* tricopper silicide (Cu3Si) (space group #194): r2SCAN meta-GGA shear modulus 64 GPa, Young's modulus 169 GPa
* MgAgZn2 (space group I-4m2): r2SCAN meta-GGA interband ε2 (0.5 eV) 56, interband ε2 (0.75 eV) 102, interband ε2 (1 eV) 55, interband ε2 (1.25 eV) 31, interband ε2 (1.5 eV) 26, interband ε2 (2 eV) 23